Calculated properties

Within DFT (PBEsol), Ni2PdSn [Fm-3m] is found to have a unit cell volume of 216.9 Å³ and a number of formula units Z of 4.

Ag1 Cu1 Sn1 [R3m, #160] was studied in r2SCAN meta-GGA, where its unit cell volume (hexagonal axes) equals 165.1 Å³ and its number of atoms in the cell equals 9.

Fe1 Ni1 Pd1 Pt1 [Pmmm, #47] was studied in MACE-MPA-0 (machine-learned potential), where its unit cell volume equals 54.81 Å³ and its number of atoms in the cell equals 4.

GeBiTe3 [P-31m] was studied in rVV10, where its unit cell volume equals 349.0 Å³ and its number of atoms in the cell equals 10.